## La5In4Sn (space group P4/mmm)
r2SCAN results
C_abs/V of a small sphere in water (400–700 nm): 18 μm²/μm³
C_abs/V of a small sphere in water (700–1350 nm): 4.5 μm²/μm³

## rhombohedral BaSb2B2O7 (space group R32, rhombohedral), conduction electrons
HSE06 with spin–orbit coupling results
thermoelectric power at 300 K and a carrier density of 1e+18 cm⁻³: -588 uV/K
thermoelectric power at 300 K and a carrier density of 1e+19 cm⁻³: -390 uV/K
thermoelectric power at 300 K and a carrier density of 1e+20 cm⁻³: -192 uV/K
thermoelectric power at 300 K and a carrier density of 1e+21 cm⁻³: -36 uV/K

## monoclinic C8H4N2S2 (space group P21/c, monoclinic), at a pressure of 6 GPa
LDA results
harmonic mean of the directional hole effective masses: 1.621 m0

## monoclinic InSb3(PO4)6 (space group Pc, monoclinic)
r2SCAN with spin–orbit coupling results
energy separation of the spin-split valence bands: 1 meV
CB spin splitting: 0.00 meV

## monoclinic barium iridium boride (BaIr5B3) (space group C2, monoclinic)
r2SCAN results
V/N: 15 Å³ per atom

## orthorhombic barium zinc germanide (BaZnGe) (space group Cmcm, orthorhombic)
r2SCAN results
density of electronic states g(E) within roughly 0.4 eV on either side of the Fermi level: 0.278 states/eV per atom

## monoclinic chromium titanium fluoride (CrTiF6) (space group C2/m, monoclinic)
r2SCAN+U results
linear pressure coefficient of Eg: 22.0 meV/GPa
calculated slope of Eg versus the natural logarithm of volume: -0.94 eV
calculated direct band gap deformation potential ∂Eg,dir/∂ln V: -1.26 eV
volume dependence of the magnetic moment, ∂ln m/∂ln V: 0.01
bulk modulus: 42.8 GPa

## monoclinic Sr2Mn(OH)6 (space group P21/c, monoclinic)
r2SCAN+U results
average self-force constant of Sr: 117 N/m
average self-force constant of Mn: 155 N/m
average self-force constant of O: 330 N/m
average self-force constant of H: 272 N/m

## monoclinic Ta4V3CrFe4 intermetallic (space group P2/m, monoclinic)
r2SCAN results
E_f: 0.0 eV atom⁻¹

## Cu2Cr3TiS8 (space group R-3m)
r2SCAN results
Cu magnetic moment: -0.12 Bohr magnetons
Cr magnetic moment: 2.70 Bohr magnetons
Ti magnetic moment: 0.06 Bohr magnetons

## hexagonal copper scandium indium oxide (Cu3Sc2InO6) (space group P63/mcm, hexagonal)
r2SCAN+U results
magnetic moment per atom: 0.0 Bohr magnetons per atom

## orthorhombic SO2 (space group P212121, orthorhombic), shear strain of +4.5% between the [001] and [010] directions
TPSSh results
calculated minimum direct band gap: 4.249 eV